Q: What does B1WC give for MoBr6 in R-3 (at 8 GPa) (remark: doubtful)?
A: The calculated band gap is 0.36 eV.